Computed values

Zr2FeIr3Si4 [P-4m2] by r2SCAN => net magnetic moment μ 0.00 μB/atom